Computed values

r²SCAN predicts that ScCuAg [P4/mmm] has an absorption of a small sphere in water (400 to 700 nm) of 18 μm²/μm³ and an absorption of a small sphere in water (700 to 1350 nm) of 7.4 μm²/μm³.